{"compound": "Au2AgIn", "space_group": "Pmmn", "method": "r2SCAN meta-GGA", "interband contribution to ε_2 at 0.5 eV": 74, "interband contribution to ε_2 at 0.75 eV": 28, "interband contribution to ε_2 at 1 eV": 18, "interband contribution to ε_2 at 1.25 eV": 15, "interband contribution to ε_2 at 1.5 eV": 12, "interband contribution to ε_2 at 2 eV": 12}
{"compound": "CuNi2Ta", "space_group": "Pmmn, no. 59", "method": "r2SCAN meta-GGA", "absorptive part ε_2 of the interband dielectric function averaged from 800 to 2500 nm": 27}
{"compound": "Ba8La", "space_group": "I4/mmm", "system": "(100) surface, 12.6 Å film", "method": "WC", "average DOS within approximately ±0.2 eV of the Fermi level [states/eV per atom]": 1.309}
{"compound": "DyCo(CN)6·4H2O", "space_group": "Cmcm", "method": "r2SCAN and r2SCAN+rVV10", "clamped-ion dielectric permittivity ε(∞)": 2.72, "ε_ionic": 1.85, "refractive index (RI)": 1.65, "birefringence": 0.021, "normal-incidence reflectance below the band gap": 0.060, "electronic polarizability α_e [Å³ per formula unit]": 26.2}
{"compound": "AsCaNa", "space_group": "P4/nmm, no. 129", "method": "r2SCAN meta-GGA", "shear modulus [GPa]": 30, "Young modulus [GPa]": 73}
{"compound": "MoN6W5", "space_group": "P-6m2, no. 187", "method": "DFT (PBEsol)", "minimum optical phonon frequency ω_min at the Γ point (imaginary modes negative) [1/cm]": 45.39}
{"compound": "GeInPd5", "space_group": "P4/mmm, no. 123", "method": "r2SCAN meta-GGA", "average volume per atom [Å³ per atom]": 16.1}
{"compound": "Al5CaCu2", "space_group": "Immm, no. 71", "method": "r2SCAN meta-GGA", "computed electronic band gap [eV]": 0.00}
{"compound": "HgIn2O4", "space_group": "Fd-3m, no. 227", "system": "carriers: holes", "method": "HSE06 hybrid DFT", "hole mass m_h along the lowest-mass direction with the HSE06 hybrid functional [m₀]": 4.57, "HSE06 hole effective mass along the heaviest direction [m₀]": 4.57, "assured hole DOS mass m_dh calculated with the HSE06 hybrid functional [m₀]": 9.46, "hole Fermi surface complexity factor (HSE06)": 4.0, "assured hole Fermi surface complexity factor (HSE06)": 3.7, "smallest HSE06 direct gap between the top two valence bands near the band edge [eV]": 0.00}
{"compound": "Fe4VY", "space_group": "F-43m, no. 216", "method": "r2SCAN+SOC", "spin magnetization μ₀M [T]": 0.80}
{"compound": "La2CuRhO6", "space_group": "R-3", "system": "at 300 K", "method": "r2SCAN meta-GGA", "lattice thermal conductivity [W/(m K)]": 1.8, "k_L (no isotope scattering) [W/(m K)]": 1.8, "lattice thermal conductivity at a grain size of 100 nm [W/(m K)]": 1.6, "lattice thermal diffusivity [mm²/s]": 0.63, "C_V [MJ/(m³ K)]": 2.84, "C_v-weighted anharmonic phonon linewidth as % of frequency": 6.6}
{"compound": "AsHf2", "space_group": "Pnma, no. 62", "method": "r2SCAN meta-GGA", "mean Bader charge on hafnium atoms [e]": 0.91, "mean Bader charge on arsenic atoms [e]": -1.83}
{"compound": "Ge2La3", "space_group": "R-3, no. 148", "method": "r2SCAN meta-GGA", "E_compound − E_competing phases [meV atom⁻¹]": 50, "electronic density of states at the Fermi level N(E_F) [per eV per atom]": 0.40}
{"compound": "ordered Ba1.5Ca0.5Ge", "space_group": "Ibam, no. 72", "method": "r2SCAN meta-GGA", "bulk modulus [GPa]": 22}
{"compound": "Cr2CsF11Sr2", "space_group": "I4/mmm, no. 139", "method": "r2SCAN+U", "C11 [GPa]": 58.2, "C12 [GPa]": 32.6, "C13 [GPa]": 46.3, "C33 [GPa]": 93.4, "C44 [GPa]": 13.7, "C66 [GPa]": 31.5}
{"compound": "O4OsRb4", "space_group": "C2/m, no. 12", "method": "r2SCAN meta-GGA", "energy above the hull (EAH) [meV atom⁻¹]": 0.0, "atomization energy per atom [eV atom⁻¹]": 3.91, "calculated density [g/cc]": 5.11, "formation energy E_f calculated with spin–orbit coupling (SOC) [eV atom⁻¹]": -1.411}
{"compound": "CuGa8Mg2", "space_group": "Cmmm, no. 65", "system": "Si replacing Ga (SiGa) (site 1 of 3), 1 in every 24 substituted", "method": "N12", "average DOS within approximately ±0.4 eV of the Fermi level [states/eV per atom]": 0.369}
{"compound": "As2S3 (arsenious sulfide)", "space_group": "C2/m, no. 12", "method": "HSE06+D3(BJ)", "remark": "doubtful: it includes the strain energy of another functional's geometry", "heat of formation [eV atom⁻¹]": -0.16, "experimental value": "As2S3 (phase not stated): formation enthalpy -20 kcal/mol (298 K)"}
{"compound": "Mg2RuSn", "space_group": "P63/mmc, no. 194", "method": "r2SCAN meta-GGA", "color coordinate L*": 73, "colour parameter a*": 1, "yellowness (b*)": 12, "C*": 12}
{"compound": "SrTiO3 (strontium titanium trioxide)", "space_group": "P21/m, no. 11", "system": "+3% [001] uniaxial strain, lateral dimensions fixed", "method": "DFT (PBEsol)", "minimum optical phonon frequency ω_min at the Γ point (imaginary modes negative) [1/cm]": 59.32, "average high-frequency dielectric constant": 3.550, "direction-averaged n(0)": 1.884, "experimental value": "unstrained SrTiO3 (Pm-3m): refractive index 2.409 (single crystal, at 589 nm); unstrained SrTiO3 (perovskite, Pm-3m): electronic permittivity 5.2"}
{"compound": "BaSe2Sr3Te2", "space_group": "R-3m, no. 166", "system": "(10-14) surface", "method": "r2SCAN meta-GGA", "γ_surf [J m⁻²]": 0.83}
{"compound": "Na(110) grown on MgAl2O4(110)", "method": "r2SCAN+rVV10", "remark": "this method failed a lab check: work of separation", "ideal work of separation (W_sep) [J m⁻²]": 0.889}
{"compound": "Ag3F6S", "space_group": "Cmc21, no. 36", "method": "r2SCAN+rVV10", "light transmittance τ_v of a 10 nm layer [%]": 76, "spectral extent of optical hyperbolicity [eV]": 1.27, "absorptive part ε_2 of the interband dielectric function averaged from 800 to 2500 nm": 0.00}
{"compound": "trigonal chromic sulfide", "system": "T = 600 K", "method": "r2SCAN meta-GGA", "frequency ω at which the normalized cumulative κ_L reaches 50% [1/cm]": 77, "frequency ω at which the normalized cumulative κ_L reaches 90% [1/cm]": 145}